At the r²SCAN level, CuAu2RhO4 (No. 166) shows a formation enthalpy of -0.52 eV atom⁻¹. According to r²SCAN+rVV10, KZnScSe3 (Cmcm) has a formation enthalpy of -1.53 eV atom⁻¹. According to r²SCAN, CaMnP2 (P21/m) has a formation enthalpy of -0.93 eV atom⁻¹. According to r²SCAN, CsAuCl2 (No. 205) has a formation enthalpy of -1.32 eV atom⁻¹. At the SevenNet-0 (machine-learned potential) level, ScYAl2O6 (R3) shows a formation enthalpy of -3.28 eV atom⁻¹. At the GGA-PBEsol level, InAl2PAs2 (No. 156) shows a formation enthalpy of -0.36 eV atom⁻¹. At the r²SCAN level, Rh3In2Pb (No. 191) shows a formation enthalpy of -0.32 eV atom⁻¹. According to r²SCAN+rVV10, Na3AgCu2O6 (No. 2) has a formation enthalpy of -1.06 eV atom⁻¹. At the r²SCAN+U+rVV10 level, Mn2FeCl6 (C2/m) shows a formation enthalpy of -1.50 eV atom⁻¹. According to r²SCAN, TiAuGa (No. 216) has a formation enthalpy of -0.47 eV atom⁻¹. According to r²SCAN, KNa2Li(SO4)2 (No. 147) has a formation enthalpy of -2.00 eV atom⁻¹. According to r²SCAN, TaMn2B (No. 225) has a formation enthalpy of 0.28 eV atom⁻¹. According to GGA-PBEsol, rocksalt magnesium selenide has a formation enthalpy of -1.27 eV atom⁻¹. Measurements on it find a formation enthalpy of -272 kJ/mol (NaCl type (B1), 298 K). At the HSE level, MnFeScO4 (No. 74) shows a formation enthalpy of -2.50 eV atom⁻¹. At the rev-vdW-DF2 level, aluminum thiophosphate (No. 23) shows a formation enthalpy of -0.60 eV atom⁻¹. At the r²SCAN level, Cs5Mn2O6 (No. 12) shows a formation enthalpy of -1.70 eV atom⁻¹.